Simulation summary

Crystal	Space group	Functional	Remark	Formation energy from the elements [eV atom⁻¹]
Rb5KTe3	C2/c	r²SCAN+rVV10	-	-1.19
TiTeS	C2/m	r²SCAN+rVV10	-	-1.15
ScTiAu4Al2	P4/mmm	DFT (r2SCAN)	-	-0.62
PbNiO3 (lead nickelate)	Fd-3m	DFT (r2SCAN)	-	-0.85
La8Pd4O21	P6_3cm	DFT (r2SCAN)	-	-2.47
Zr2Ni2Si3	C2/m	DFT (r2SCAN)	-	-0.72
CaMg2Te3	Immm	DFT-PBEsol	-	-1.08
ScZrTa3Os5	R3m	DFT (r2SCAN)	-	-0.47
GeIrF6	R-3	hybrid DFT (HSE06)	doubtful: it includes the strain energy of another functional's geometry	-1.75
C5H8N2O4S	P21/c	r²SCAN+rVV10	-	-0.54
MgZnSi2Sb4	I-4	hybrid DFT (HSE06)	-	-0.07
Zn3V2O8 (zinc orthovanadate)	R-3m	DFT (LDA)	-	-2.31
LuPt3B	P4mm	BEEF-vdW	-	-0.85
TaNb3PN3	Cm	PET-OMAD-S (machine-learned potential)	-	-1.08
Na2NiZr(P2O7)2	P1	r²SCAN+U	-	-2.60
AuCuIn2Te4	I-42m	WC	-	-0.21